Computed values

Q: What does r²SCAN give for orthorhombic platinum aluminum chromium oxide (Pt2AlCrO8) [Immm, orthorhombic] (T/K = 600)?
A: The cubic anharmonic force as a percentage of the harmonic force at classical thermal displacements is 16, the four-phonon percentage of the total scattering rate of heat-carrying phonons is 5 and the 100 × κ_C/(κ_P + κ_C) is 2.

Q: What does r²SCAN+rVV10 give for monoclinic ZnAl2Te2Se2 [C2, monoclinic] (T/K = 300)?
A: The cubic anharmonic force as a percentage of the harmonic force at classical thermal displacements is 18, the four-phonon percentage of the total scattering rate of heat-carrying phonons is 8 and the 100 × κ_C/(κ_P + κ_C) is 1.

Task: estimate the r²SCAN result for orthorhombic BaCoOS [Cmcm, orthorhombic] (T/K = 600).
Answer: cubic anharmonic force as a percentage of the harmonic force at classical thermal displacements 29, four-phonon percentage of the total scattering rate of heat-carrying phonons 14 and 100 × κ_C/(κ_P + κ_C) 11

Task: estimate the r²SCAN result for MAX-phase Zr2InN (T/K = 600).
Answer: cubic anharmonic force as a percentage of the harmonic force at classical thermal displacements 19, four-phonon percentage of the total scattering rate of heat-carrying phonons 11 and 100 × κ_C/(κ_P + κ_C) 1

Task: estimate the r²SCAN result for monoclinic Ag4MnGe2S7 [Cc, monoclinic] (T/K = 300).
Answer: cubic anharmonic force as a percentage of the harmonic force at classical thermal displacements 23, four-phonon percentage of the total scattering rate of heat-carrying phonons 31 and 100 × κ_C/(κ_P + κ_C) 50

Q: What does r²SCAN+U give for monoclinic Mo(PO4)F [C2/m, monoclinic] (T/K = 300)?
A: The cubic anharmonic force as a percentage of the harmonic force at classical thermal displacements is 14, the four-phonon percentage of the total scattering rate of heat-carrying phonons is 20 and the 100 × κ_C/(κ_P + κ_C) is 7.

Q: What does r²SCAN give for orthorhombic Cu3Ge (T/K = 300)?
A: The cubic anharmonic force as a percentage of the harmonic force at classical thermal displacements is 24, the four-phonon percentage of the total scattering rate of heat-carrying phonons is 14 and the 100 × κ_C/(κ_P + κ_C) is 12.

Q: What does r²SCAN give for hexagonal LaSeF [P63/mmc, hexagonal] (T/K = 600)?
A: The cubic anharmonic force as a percentage of the harmonic force at classical thermal displacements is 21, the four-phonon percentage of the total scattering rate of heat-carrying phonons is 22 and the 100 × κ_C/(κ_P + κ_C) is 5.

Task: estimate the r²SCAN+U+rVV10 result for trigonal vanadium bromide (VBr2) [P-3m1, trigonal] (T/K = 600).
Answer: cubic anharmonic force as a percentage of the harmonic force at classical thermal displacements 29, four-phonon percentage of the total scattering rate of heat-carrying phonons 22 and 100 × κ_C/(κ_P + κ_C) 1

Task: estimate the r²SCAN result for PdPtTeO6 [P-31c] (at 600 K).
Answer: cubic anharmonic force as a percentage of the harmonic force at classical thermal displacements 18, four-phonon percentage of the total scattering rate of heat-carrying phonons 7 and 100 × κ_C/(κ_P + κ_C) 4

Task: estimate the r²SCAN+U result for delafossite CuFeO2 [R-3m, rhombohedral] (T/K = 600).
Answer: cubic anharmonic force as a percentage of the harmonic force at classical thermal displacements 27, four-phonon percentage of the total scattering rate of heat-carrying phonons 27 and 100 × κ_C/(κ_P + κ_C) 3

Task: estimate the r²SCAN+U result for SrMn(SeO4)2 [R-3] (at 300 K).
Answer: cubic anharmonic force as a percentage of the harmonic force at classical thermal displacements 15, four-phonon percentage of the total scattering rate of heat-carrying phonons 25 and 100 × κ_C/(κ_P + κ_C) 40

Task: estimate the r²SCAN+rVV10 result for monoclinic cesium barium uranium sulfide (Cs2Ba2US6) [C2/m, monoclinic] (T/K = 300).
Answer: cubic anharmonic force as a percentage of the harmonic force at classical thermal displacements 19, four-phonon percentage of the total scattering rate of heat-carrying phonons 10 and 100 × κ_C/(κ_P + κ_C) 8

Q: What does r²SCAN give for Sr2HoSbO6 [P21/c] (at 600 K)?
A: The cubic anharmonic force as a percentage of the harmonic force at classical thermal displacements is 20, the four-phonon percentage of the total scattering rate of heat-carrying phonons is 16 and the 100 × κ_C/(κ_P + κ_C) is 28.

Q: What does r²SCAN+rVV10 give for monoclinic barium strontium indium arsenide (Ba2SrIn2As4) [C2/m, monoclinic] (T/K = 300)?
A: The cubic anharmonic force as a percentage of the harmonic force at classical thermal displacements is 21, the four-phonon percentage of the total scattering rate of heat-carrying phonons is 6 and the 100 × κ_C/(κ_P + κ_C) is 7.

Q: What does r²SCAN give for tetragonal Ba3Hf2O5S2 [I4/mmm, tetragonal] (T/K = 300)?
A: The cubic anharmonic force as a percentage of the harmonic force at classical thermal displacements is 14, the four-phonon percentage of the total scattering rate of heat-carrying phonons is 11 and the 100 × κ_C/(κ_P + κ_C) is 5.

Q: What does r²SCAN give for CaGaO(BO3) [Ccc2] (at 600 K)?
A: The cubic anharmonic force as a percentage of the harmonic force at classical thermal displacements is 20, the four-phonon percentage of the total scattering rate of heat-carrying phonons is 25 and the 100 × κ_C/(κ_P + κ_C) is 34.

Q: What does r²SCAN give for monoclinic europium holmium tantalum oxide (Eu2HoTaO6) [P21/c, monoclinic] (T/K = 600)?
A: The cubic anharmonic force as a percentage of the harmonic force at classical thermal displacements is 23, the four-phonon percentage of the total scattering rate of heat-carrying phonons is 13 and the 100 × κ_C/(κ_P + κ_C) is 26.

Q: What does r²SCAN give for tetragonal Sr2AlO3F [P4/nmm, tetragonal] (T/K = 300)?
A: The cubic anharmonic force as a percentage of the harmonic force at classical thermal displacements is 14, the four-phonon percentage of the total scattering rate of heat-carrying phonons is 9 and the 100 × κ_C/(κ_P + κ_C) is 6.

Q: What does r²SCAN give for orthorhombic Gd2TiO5 (T/K = 300)?
A: The cubic anharmonic force as a percentage of the harmonic force at classical thermal displacements is 14, the four-phonon percentage of the total scattering rate of heat-carrying phonons is 3 and the 100 × κ_C/(κ_P + κ_C) is 8.

Task: estimate the r²SCAN+rVV10 result for orthorhombic UP2S7 [Fddd, orthorhombic] (T/K = 300).
Answer: cubic anharmonic force as a percentage of the harmonic force at classical thermal displacements 16, four-phonon percentage of the total scattering rate of heat-carrying phonons 8 and 100 × κ_C/(κ_P + κ_C) 9

Q: What does r²SCAN give for orthorhombic magnesium boride (MgB7) [Imma, orthorhombic] (T/K = 600)?
A: The cubic anharmonic force as a percentage of the harmonic force at classical thermal displacements is 17, the four-phonon percentage of the total scattering rate of heat-carrying phonons is 16 and the 100 × κ_C/(κ_P + κ_C) is 19.

Task: estimate the r²SCAN result for CsCl-type VRu (T/K = 600).
Answer: cubic anharmonic force as a percentage of the harmonic force at classical thermal displacements 20, four-phonon percentage of the total scattering rate of heat-carrying phonons 18 and 100 × κ_C/(κ_P + κ_C) 2

Q: What does r²SCAN give for orthorhombic barium tantalum molybdenum nitride (Ba2TaMoN5) [Cmc21, orthorhombic] (T/K = 600)?
A: The cubic anharmonic force as a percentage of the harmonic force at classical thermal displacements is 21, the four-phonon percentage of the total scattering rate of heat-carrying phonons is 13 and the 100 × κ_C/(κ_P + κ_C) is 21.